Calculations on Rb3Au3Sb2 (space group R-3m) with r2SCAN and r2SCAN+rVV10 yield a highest longitudinal-optic (LO) polar mode frequency of 195 cm-1.

Calculations on CdPbAsSb (space group Cc) with r²SCAN yield a crystallographic density Dx of 6.462 g/cm³, a mean NN distance of 2.719 Å, an a of 9.099 Å, a lattice parameter b of 9.101 Å, a c of 7.823 Å and a conventional unit-cell parameter β of 125.0 deg.

With SevenNet-l3i5 (machine-learned potential), we obtain for intermetallic SrPtZnAl2 (space group I4mm) a GH of 20.29 GPa, a VRH-averaged elastic modulus E of 55.23 GPa, an elastic tensor component C11 of 91.09 GPa, an elastic tensor component C12 of 38.14 GPa, an elastic tensor component C13 of 60.56 GPa and an elastic tensor component C33 of 111.0 GPa.

Calculations on α-CdSO4 with r²SCAN yield a vibrational free energy at 50 K of 87 meV per atom, a vibrational free energy at 100 K of 84 meV per atom, a vibrational free energy at 200 K of 73 meV per atom, a vibrational free energy at 298 K of 55 meV per atom, a vibrational free energy at 600 K of -32 meV per atom and a vibrational free energy at 1000 K of -200 meV per atom.